Calculated properties

Compound, Space group, Functional, Remark, Result
AuInMg₂, #225, PBEsol, -, unit-cell volume (16 atoms) 310.2 Å³; volume per atom 19.39 Å³
Lu5ScIrO12, P1, r2SCAN+D3(BJ), -, conventional cell volume 235.7 Å³; number of atoms in the cell 19; volume per atom 12.41 Å³
CaMgAgAuCd, C2221, MS1, -, unit-cell volume 455.1 Å³; number of formula units Z 4
NbTaRuCo5, Pmm2, MACE-MPA-0 (machine-learned potential), -, unit cell volume (Z = 1) 101.2 Å³; volume per atom 12.65 Å³
InN₃Sc₂, #139, PBE, -, volume of the unit cell (12 atoms) 144.1 Å³; volume per atom 12.01 Å³
AsIn₅N₂P₂, #160, HSE06, -, "conventional cell volume (hexagonal axes, Z = 3) 653.6 Å³"
Ba₂FeGe₂KO₈, #164, r2SCAN+U, -, unit cell volume (14 atoms) 209.7 Å³
B₁₂Be₂Mg₅, #166, PBE, -, "conventional cell volume (hexagonal axes, Z = 3) 517.0 Å³; volume per atom 9.070 Å³"
TaWCrC, P-3m1, optB88-vdW, -, volume of the unit cell 105.2 Å³; number of atoms in the cell 8; volume per atom 13.15 Å³
FeIn₂MnO₆, #187, PBE, -, conventional cell volume (10 atoms) 121.4 Å³
Fe6Ga, R-3m, MACE-MPA-0 (machine-learned potential), -, "unit cell volume (hexagonal axes, 21 atoms) 254.5 Å³"
Al₂As₃B₂P, #8, r²SCAN, -, volume of the conventional unit cell (Z = 2) 282.9 Å³; volume per atom 17.68 Å³
BaMgF4, Cmcm, r2SCAN+rVV10, -, volume of the conventional unit cell (24 atoms) 333.8 Å³
S₈V₄W, #194, r²SCAN, -, volume of the unit cell 429.0 Å³; number of atoms in the cell 26
YSi, P21/m, GAM, -, volume of the conventional unit cell (4 atoms) 81.16 Å³
GaInAsSb, P3m1, PBE, -, conventional cell volume 358.4 Å³; number of formula units Z 3
Al₆Ir₇Si₈, #229, r²SCAN, -, conventional cell volume 624.1 Å³; number of formula units Z 2; volume per atom 14.86 Å³
MgSc₅Zn₆, #71, r²SCAN, -, unit-cell volume (24 atoms) 437.3 Å³
Be₅O₆Zn, #8, optB88-vdW, doubtful: the cell isn't fully relaxed, volume of the unit cell 187.2 Å³; number of formula units Z 2; volume per atom 7.802 Å³
BeO, #136, PBE, -, volume of the unit cell (Z = 4) 58.00 Å³
BiF₄Fr₂H₂K, #139, r²SCAN, -, volume of the conventional unit cell 449.3 Å³; number of formula units Z 2; volume per atom 22.46 Å³
Ag₂MgS₄Sn, #111, LDA, -, unit cell volume 182.9 Å³; number of formula units Z 1
RhRu₃, #187, r²SCAN, -, cell volume V (Z = 1) 54.20 Å³; volume per atom 13.55 Å³
Cr, #229, CHGNet 0.3.0 (machine-learned potential), -, cell volume V (2 atoms) 23.33 Å³; volume per atom 11.67 Å³